SrMgPt2Al2 (space group P-3m1); r2SCAN meta-GGA; worst-axis ρ$_{0λ}$ 36.3 ×10⁻¹⁶ Ω m²
KCrSeTe (space group R3m), (11-20) surface, 7.9 Å film; HISS; surface ionization potential (IP) 4.55 eV
MnPtS$_{4}$ (space group C2/m); r2SCAN+rVV10; enthalpy of formation -0.59 eV/atom
AcURu$_{2}$ (space group R$\bar{3}$m); r2SCAN meta-GGA; n(U 5f) per atom summed over filled states 2.9; normalized first moment of the occupied U 5f projected density of states about E$_{F}$ -1.63 eV; n(Ru 4d) per atom summed over filled states 7.1; normalized first moment of the occupied Ru 4d projected density of states about E$_{F}$ -2.71 eV
ScB$_{3}$N$_{4}$ (space group Imm2); r2SCAN+D3(BJ); volume per atom 10.5 Å3/atom
Na$_{4}$Ce$_{3}$SnS$_{8}$ (space group R$\bar{3}$m); r2SCAN meta-GGA; shortest Ce–S bond length 2.81 Å; shortest Sn–S bond length 2.88 Å; shortest Na–S bond length 2.92 Å
F-43m ZnS(110) on P4/nmm TmOI(001), fit 2; r2SCAN+rVV10 with HSE06 band edges (remark: 4f levels left out); valence band offset ΔE$_{v}$ (positive if lower in the substrate) -0.239 eV; conduction band offset ΔE$_{c}$ (positive if lower in the substrate) -0.848 eV
Y2Te4O11 (space group C2/c); r2SCAN meta-GGA; elastic tensor component C$_{11}$ 161 GPa; elastic tensor component C$_{12}$ 34.7 GPa; elastic tensor component C$_{13}$ 43.1 GPa; elastic tensor component C$_{22}$ 125 GPa; elastic tensor component C$_{23}$ 44.1 GPa; elastic tensor component C$_{33}$ 78.8 GPa
SrAu$_{2}$GeSe$_{2}$S$_{2}$ (space group C2); r2SCAN and r2SCAN+rVV10; electronic dielectric constant 6.76; ionic dielectric constant 8.49; RI 2.60; birefringence 0.363; reflectivity below the band gap 0.197; α$_{el}$ 31.6 Å³ per formula unit
NaGaSi$_{2}$O$_{6}$ (space group C2/c); r2SCAN meta-GGA; average phonon frequency of the Na atoms 205 cm^-1; average phonon frequency of the Ga atoms 232 cm^-1; average phonon frequency of the Si atoms 596 cm^-1; average phonon frequency of the O atoms 524 cm^-1
DyV$_{6}$Sn$_{6}$ (space group P6/mmm); r2SCAN meta-GGA; mean Bader charge on dysprosium atoms 1.42 e; mean Bader charge on vanadium atoms 0.52 e; mean Bader charge on tin atoms -0.76 e
SnO (space group Pca21), electrons; r2SCAN + SOC; S (900 K, doping 1e+18 cm⁻³) -691 μV K⁻¹; S (900 K, doping 1e+19 cm⁻³) -494 μV K⁻¹; S (900 K, doping 1e+20 cm⁻³) -301 μV K⁻¹; S (900 K, doping 1e+21 cm⁻³) -140 μV K⁻¹
CaInSnBi (space group Pmmm); r2SCAN+rVV10; interband ε$_{2}$ at 3 eV 8.0; interband ε$_{2}$ at 5 eV 4.8
Hf4ZrS9Te (space group P3m1); SCAN+rVV10 (remark: doubtful: it includes the strain energy of another functional's geometry); enthalpy of formation -1.73 eV/atom
YZrNi$_{4}$Al$_{2}$ (space group P$\bar{6}$m2); HSE06 hybrid DFT; C$_{33}$ 176.7 GPa; C$_{44}$ 37.52 GPa; ν (Hill average) 0.328; longitudinal wave speed c$_{L}$ in a polycrystal 5.452 km/s; shear sound speed (polycrystalline) 2.757 km/s; θ$_{D}$ from elastic constants 370.2 K
Sr$_{3}$Ni$_{4}$Si$_{4}$ (space group Immm); r2SCAN meta-GGA; enthalpy of formation -0.47 eV/atom